DFT results

With r2SCAN+rVV10, we obtain for Pt2SnS6 (C2/m) (at 600 K) a median free path (heat carriers) of 64 nm, a median speed (heat carriers) of 3.0 km/s and a median lifetime (heat carriers) of 19 ps.
With r2SCAN+rVV10, we obtain for CrSbSe4 (C2/m) (absolute temperature 300 K) a cubic forces at classical thermal displacements percent of harmonic of 18, a four phonon percent of heat carrying phonons scattering of 5 and a tunnelling percent of conductivity of 0.00.